Simulation summary

When a silicon atom occupying an aluminum lattice site in chalcopyrite copper aluminum ditelluride is calculated with r2SCAN+rVV10 with HSE06 band edges, the number of unpaired electrons in the +1 charge state is 0.00, the number of unpaired electrons in the 0 charge state is 1 and the number of unpaired electrons in the -1 charge state is 0.00.
We ran r2SCAN with HSE06 band edges on the tantalum self-interstitial in Bi4Ta2O11 (P-1, #2) (remark: further charges may be stable) and found that its number of unpaired electrons in the +5 charge state is 0.00, its number of unpaired electrons in the +4 charge state is 1, its number of unpaired electrons in the +3 charge state is 0.00 and its number of unpaired electrons in the +1 charge state is 0.00.
We ran r2SCAN with HSE06 band edges on Ga on Ag's site in Ag2Ga2Se3S (C2) (remark: further charges may be stable) and found that its number of unpaired electrons in the +2 charge state is 0.00, its number of unpaired electrons in the +1 charge state is 1 and its number of unpaired electrons in the 0 charge state is 0.00.
We ran r2SCAN+rVV10 with HSE06 band edges on Te vacancy in KNaTe (Pnma) (remark: further charges may be stable) and found that its number of unpaired electrons in the +2 charge state is 0.00, its number of unpaired electrons in the +1 charge state is 1 and its number of unpaired electrons in the 0 charge state is 0.00.
When a tin atom occupying a bismuth lattice site in CsBiF6 (cesium hexafluorobismuthate) (R-3, #148) is calculated with r2SCAN with HSE06 band edges (remark: further charges may be stable), the number of unpaired electrons in the 0 charge state is 1 and the number of unpaired electrons in the -1 charge state is 0.00.
When N on O's site in delafossite AgScO2 (R-3m) is calculated with r2SCAN with HSE06 band edges, the number of unpaired electrons in the +1 charge state is 2, the number of unpaired electrons in the 0 charge state is 1 and the number of unpaired electrons in the -1 charge state is 0.00.
When a carbon vacancy defect in Ho2Si4CN6 (P2_1/c, #14) is calculated with r2SCAN with HSE06 band edges (remark: further charges may be stable), the number of unpaired electrons in the -3 charge state is 1 and the number of unpaired electrons in the -4 charge state is 0.00.
When Si vacancy in HP2-SiS2 (P21/c) (site 4e at 0.06 0.14 0.34) is calculated with r2SCAN with HSE06 band edges, the number of unpaired electrons in the +2 charge state is 0.00, the number of unpaired electrons in the +1 charge state is 1, the number of unpaired electrons in the 0 charge state is 0.00 and the number of unpaired electrons in the -2 charge state is 0.00.
We ran r2SCAN with HSE06 band edges on a chromium atom occupying a titanium lattice site in K2TiO3 (potassium metatitanate) (Cmcm, #63) and found that its number of unpaired electrons in the +2 charge state is 0.00, its number of unpaired electrons in the +1 charge state is 1, its number of unpaired electrons in the 0 charge state is 2 and its number of unpaired electrons in the -1 charge state is 3.
When an iron atom occupying a titanium lattice site in Ba4TiN4 (P-1, #2) is calculated with r2SCAN with HSE06 band edges (remark: further charges may be stable), the number of unpaired electrons in the +2 charge state is 2, the number of unpaired electrons in the +1 charge state is 3, the number of unpaired electrons in the 0 charge state is 4 and the number of unpaired electrons in the -1 charge state is 5.
When the polonium self-interstitial in LaHPo (P-6m2, #187) is calculated with r2SCAN with HSE06 band edges (remark: further charges may be stable), the number of unpaired electrons in the +4 charge state is 0.00, the number of unpaired electrons in the +2 charge state is 0.00, the number of unpaired electrons in the +1 charge state is 1, the number of unpaired electrons in the 0 charge state is 0.00, the number of unpaired electrons in the -1 charge state is 1 and the number of unpaired electrons in the -2 charge state is 0.00.
We ran r2SCAN+rVV10 with HSE06 band edges on P vacancy in Zn4(P2S6)3 (C2/m) (site 4i at 0.02 0 0.85) and found that its number of unpaired electrons in the +1 charge state is 0.00, its number of unpaired electrons in the 0 charge state is 1 and its number of unpaired electrons in the -1 charge state is 0.00.